First-principles data

Rb3Ca2H4F3 (Immm, No. 71) was studied in r2SCAN meta-GGA, where its m*h,b equals 2.6 mₑ, its a-axis hole mass mh,a equals 3.8 mₑ and its m*h,∥c equals 20 mₑ.
Within DFT (PBEsol), TiMoN (I41md, No. 109) is found to have a formation enthalpy of -0.98 eV atom⁻¹.